Simulation summary

Crystal	Symmetry	Method	Result
NaLiPbGeCl6	R3	PET-OMat-S (machine-learned potential)	cell volume V (hexagonal axes) 858.0 Å³; number of formula units Z 3
TiO2 (titanium oxide)	P3221	RPBE	cell volume V 185.2 Å³; number of formula units Z 3
vacancy-ordered double perovskite Cs2TeBr6	Fm-3m	PBEsol	cell volume V 1285 Å³; number of formula units Z 4; volume per atom 35.71 Å³
Zn4Se2STe	Pmm2	Stillinger-Weber (force field)	cell volume V 188.4 Å³; number of formula units Z 1